DFT results

[SevenNet-0 (machine-learned potential)] NiCu3Al [I4mm]: cell volume V = 122.3 Å³, number of formula units Z = 2
[DFT-HSE06] In3AlBi4 [No. 160]: unit cell volume (hexagonal axes) = 882.0 Å³, number of formula units Z = 3, volume per atom = 36.75 Å³
[DFT-r2SCAN] CaSnF6 [No. 12]: cell volume V = 299.0 Å³, number of atoms in the cell = 16
[r2SCAN+rVV10] NaScSnBr6 [No. 163]: unit cell volume = 546.5 Å³, number of atoms in the cell = 18
[DFT-r2SCAN] half-Heusler NiZnSb: unit-cell volume = 203.5 Å³, number of formula units Z = 4
[DFT-PBEsol] MnRuP2 [No. 31]: unit cell volume (8 atoms) = 96.57 Å³
[DFT-r2SCAN] BaIr2As2 [No. 139]: cell volume (10 atoms) = 215.0 Å³
[DFT-r2SCAN] MgSc2Te4 [No. 227]: unit cell volume = 1776 Å³, number of atoms in the cell = 56
[DFT-PBEsol] Ta2CGe [No. 166]: unit-cell volume (hexagonal axes) = 170.6 Å³, number of atoms in the cell = 12
[DFT-r2SCAN] RhCo4 [No. 166]: cell volume V (hexagonal axes) = 174.6 Å³, number of atoms in the cell = 15
[optB86b-vdW] KCu3VS4 [No. 215]: unit-cell volume = 190.8 Å³, number of atoms in the cell = 9, volume per atom = 21.20 Å³
[DFT-r2SCAN] BaZn4Si3 [No. 123]: unit-cell volume (Z = 1) = 151.4 Å³
[r2SCAN+rVV10] 1T-CrTe2: volume of the unit cell (3 atoms) = 77.97 Å³, volume per atom = 25.99 Å³
[PET-OMat-S+D3(BJ) (machine-learned potential)] ordered W0.5Mo0.5S2 [No. 59]: cell volume (12 atoms) = 210.9 Å³, volume per atom = 17.57 Å³
[MACE-MPA-0+D3(BJ) (machine-learned potential)] tetragonal SrZrO3: unit cell volume (Z = 4) = 283.2 Å³, volume per atom = 14.16 Å³
[PET-OMat-S (machine-learned potential)] Sc2GeTe4 [No. 119]: cell volume V (14 atoms) = 412.8 Å³, volume per atom = 29.48 Å³
[DFT-PBEsol] Mg5S2SeTe2 [No. 8]: conventional cell volume = 542.9 Å³, number of formula units Z = 2
[DFT-PBEsol] V3In [No. 123]: conventional cell volume = 59.31 Å³, number of formula units Z = 1
[optPBE-vdW] MgAl2PbO6 [R3]: volume of the conventional unit cell (hexagonal axes, 30 atoms) = 311.4 Å³
[DFT-r2SCAN] Ca2RhCu2 [No. 71]: cell volume = 194.9 Å³, number of formula units Z = 2
[DFT-r2SCAN] Pd5AuSn2 [No. 65]: volume of the unit cell (Z = 2) = 262.4 Å³, volume per atom = 16.40 Å³
[DFT-r2SCAN] ordered In0.5Ga1.5O3 [No. 8]: conventional cell volume (20 atoms) = 233.6 Å³
[DFT-HSE06] Pb5SSe3Te [No. 160]: volume of the conventional unit cell (hexagonal axes) = 892.8 Å³, number of formula units Z = 3
[DFT-PBE] ordered Sn0.25Si0.75 [No. 160]: unit cell volume (hexagonal axes) = 287.7 Å³, number of atoms in the cell = 12
[PET-OMat-S (machine-learned potential)] Ta3W6Mo2 [C2/m]: unit cell volume = 364.5 Å³, number of atoms in the cell = 22
[SevenNet-0 (machine-learned potential)] NaCl-type GdS: unit cell volume (Z = 4) = 176.0 Å³, volume per atom = 22.00 Å³
[DFT-r2SCAN] Ti6SiC2 [No. 174]: unit cell volume (9 atoms) = 115.8 Å³, volume per atom = 12.86 Å³
[DFT-HSE06] ordered Hf0.25Ti0.75O2 [No. 206]: volume of the conventional unit cell = 949.4 Å³, number of atoms in the cell = 96
[r2SCAN+rVV10] RbBa4Sb3O [No. 140]: volume of the conventional unit cell = 1320 Å³, number of formula units Z = 4
[DFT-r2SCAN] Mg2HgZnO4 [P4mm]: unit cell volume = 89.99 Å³, number of formula units Z = 1
[r2SCAN+rVV10] Cu8Sn3 [No. 12]: conventional cell volume (22 atoms) = 312.4 Å³, volume per atom = 14.20 Å³
[DFT-PBEsol] RbGaBiH [No. 156]: unit cell volume = 108.4 Å³, number of formula units Z = 1